Simulation summary

We ran PET-MAD, on structures that it relaxed and DFT didn't on the (001) surface plane of AgPd2Ca2 (space group Immm, orthorhombic) (remark: on (001), with the saddle 0.67 eV below the gas) and found that its energy barrier for dissociating gaseous H2O on the surface from a machine learning force field (MLFF), with structures optimised by the same model is 0.00 eV.